Simulation summary

When CsFeSe2 (C2/c) is calculated with r²SCAN, the K0 is 16 GPa.
When Ca4MgZn3 (R-3m) is calculated with r²SCAN, the K0 is 33 GPa.
We ran PET-OMat-S (machine-learned potential) on FeSeS (Pmn2_1) and found that its K0 is 133 GPa.
We ran r2SCAN+rVV10 on BaCuSnSb (Cmcm) and found that its K0 is 54 GPa.
We ran PET-OMAD-S (machine-learned potential) on InZnGaAl2 (I4mm) and found that its K0 is 61 GPa.
We ran r²SCAN on BaS8 (C2) and found that its K0 is 14 GPa.
When Co4Ga3Sn (R-3m) is calculated with r²SCAN, the K0 is 165 GPa.
We ran r²SCAN on KBaHfTaO6 (F-43m) and found that its K0 is 186 GPa.
We ran r²SCAN on La13CoPdBi10Te3 (R3) and found that its K0 is 53 GPa.
When SrLaPd2 (P4/mmm) is calculated with GAM, the K0 is 40 GPa.
We ran r²SCAN on Fe5Si (P-3m1) and found that its K0 is 175 GPa.
When WRh2 (Cmcm) is calculated with GGA-PBEsol, the K0 is 319 GPa.
When Ba4SrIn (P4/mmm) is calculated with r²SCAN, the K0 is 12 GPa.
When Hf2AlB2 (Cmmm) is calculated with r²SCAN, the K0 is 175 GPa.
We ran r²SCAN on Ba2CaSi4B2O14 (I-42m) and found that its K0 is 94 GPa.
We ran r2SCAN+U on Rb2LiFeF6 (Fm-3m) and found that its K0 is 50 GPa.